Q: What does rVV10 give for TiSnTe₄ (P3m1, No. 156) (on the lattice of ZrSnTe4) (remark: without LO-TO splitting)?
A: The highest optical phonon frequency at Γ is 199 cm^-1.

Q: What does DFT (r2SCAN) give for Ag3BiCd2O6 (C2/m) (remark: without LO-TO splitting)?
A: The highest optical phonon frequency at Γ is 577 cm^-1.

Q: What does PET-OMat-S (machine-learned potential) give for Na₅PS (P4/mmm, No. 123) (remark: without LO-TO splitting)?
A: The highest optical phonon frequency at Γ is 264 cm^-1.

Task: estimate the DFT-PBEsol result for HfAlN (P4/nmm, No. 129) (remark: without LO-TO splitting).
Answer: highest optical phonon frequency at Γ 529 cm^-1

Task: estimate the MACE-MPA-0 (machine-learned potential) result for ordered Ta₀.₂₅Nb₀.₇₅O₂ (Immm, No. 71) (remark: without LO-TO splitting).
Answer: highest optical phonon frequency at Γ 687 cm^-1

Task: estimate the r²SCAN+rVV10 result for BaAgBiSe₃ (P2₁/m, No. 11) (remark: without LO-TO splitting).
Answer: highest optical phonon frequency at Γ 163 cm^-1

Q: What does MACE-MPA-0 (machine-learned potential) give for Mg₂Cd₂ZnSe₅ (Cm, No. 8) (remark: without LO-TO splitting)?
A: The highest optical phonon frequency at Γ is 279 cm^-1.

Task: estimate the HSEsol result for MgGa₂Te₄ (I4̄, No. 82) (remark: without LO-TO splitting).
Answer: highest optical phonon frequency at Γ 257 cm^-1

Task: estimate the SevenNet-l3i5 (machine-learned potential) result for CsZnScF6 (P312) (remark: without LO-TO splitting).
Answer: highest optical phonon frequency at Γ 467 cm^-1

Task: estimate the DFT (r2SCAN) result for CaMg2MnSe4 (I4/mmm) (remark: without LO-TO splitting).
Answer: highest optical phonon frequency at Γ 260 cm^-1

Task: estimate the hybrid DFT (HSE06) result for RuAgCo₂Al₄ (I4/mmm, No. 139) (remark: without LO-TO splitting).
Answer: highest optical phonon frequency at Γ 400 cm^-1

Q: What does r²SCAN+D3(BJ) give for LaHAt₂ (P6₃/mmc, No. 194) (remark: without LO-TO splitting)?
A: The highest optical phonon frequency at Γ is 818 cm^-1.

Q: What does SevenNet-0 (machine-learned potential) give for TiMoSi₂ (Pmn2₁, No. 31) (remark: without LO-TO splitting)?
A: The highest optical phonon frequency at Γ is 394 cm^-1.

Q: What does DFT (r2SCAN) give for Ag3Mg2SbO6 (P3112) (remark: without LO-TO splitting)?
A: The highest optical phonon frequency at Γ is 717 cm^-1.

Task: estimate the PET-OMat-S (machine-learned potential) result for MnRh₂Al₃ (P4/mmm, No. 123) (remark: without LO-TO splitting).
Answer: highest optical phonon frequency at Γ 381 cm^-1

Q: What does DFT (r2SCAN) give for Sr4Sb2O (I4mm) (+2.4% biaxial strain in the (001) plane) (remark: without LO-TO splitting)?
A: The highest optical phonon frequency at Γ is 263 cm^-1.

Q: What does DFT-PBEsol give for Sn5Si2C (P3m1) (at 8 GPa) (remark: without LO-TO splitting)?
A: The highest optical phonon frequency at Γ is 726 cm^-1.

Q: What does DFT (r2SCAN) give for CaPtSbO₆ (P3̄1c, No. 163) (remark: without LO-TO splitting)?
A: The highest optical phonon frequency at Γ is 663 cm^-1.

Task: estimate the hybrid DFT (HSE06) result for KNaTeBr₄Cl₂ (C2, No. 5) (remark: without LO-TO splitting).
Answer: highest optical phonon frequency at Γ 253 cm^-1

Q: What does SevenNet-0 (machine-learned potential) give for NbPd₂Al (P4/mmm, No. 123) (remark: without LO-TO splitting)?
A: The highest optical phonon frequency at Γ is 194 cm^-1.

Q: What does DFT (r2SCAN) give for NbRu₂Al (Fm3̄m, No. 225) (+0.8% uniaxial strain along [001]) (remark: without LO-TO splitting)?
A: The highest optical phonon frequency at Γ is 307 cm^-1.

Task: estimate the PET-OMAD-S (machine-learned potential) result for IrRhAgGa (F4̄3m, No. 216) (remark: without LO-TO splitting).
Answer: highest optical phonon frequency at Γ 226 cm^-1

Task: estimate the PET-MAD-S 1.6 (machine-learned potential) result for ordered Sc₂In₀.₅Al₀.₅ (P6̄m2, No. 187) (+1.5% shear strain between [0001] and [1-100]) (remark: without LO-TO splitting).
Answer: highest optical phonon frequency at Γ 282 cm^-1

Q: What does PET-OMAD-S (machine-learned potential) give for TaNb₄Mo (Cmmm, No. 65) (+2% uniaxial strain along [100], other dimensions held) (remark: without LO-TO splitting)?
A: The highest optical phonon frequency at Γ is 215 cm^-1.